With r2SCAN, we obtain for tetragonal Ca$_{2}$Ag$_{3}$ZnSn$_{4}$ (space group P$\bar{4}$m2, no. 115) a states at the Fermi level per eV per atom of its element (Ca 3d) of 0.22, a states at the Fermi level per eV per atom of its element (Ag 4d) of 0.061, a states at the Fermi level per eV per atom of its element (Zn 3d) of 0.011, a states at the Fermi level per eV per atom of its element (Sn 5s) of 0.043 and a states at the Fermi level per eV per atom of its element (Sn 5p) of 0.46.
Calculations on tetragonal EuAg$_{4}$In$_{8}$ (space group I4/mmm, no. 139) with r2SCAN yield a states at the Fermi level per eV per atom of its element (Eu 5d) of 0.42, a states at the Fermi level per eV per atom of its element (Eu 4f) of 0.31, a states at the Fermi level per eV per atom of its element (Ag 4d) of 0.052, a states at the Fermi level per eV per atom of its element (In 5s) of 0.13 and a states at the Fermi level per eV per atom of its element (In 5p) of 0.28.
With r2SCAN, we obtain for Pd2Bi (space group Cmc21) a states at the Fermi level per eV per atom of its element (Pd 4d) of 0.17, a states at the Fermi level per eV per atom of its element (Bi 6s) of 0.053 and a states at the Fermi level per eV per atom of its element (Bi 6p) of 0.32.
With r2SCAN, we obtain for AgAu (space group Pmma) a states at the Fermi level per eV per atom of its element (Ag 4d) of 0.044 and a states at the Fermi level per eV per atom of its element (Au 5d) of 0.062.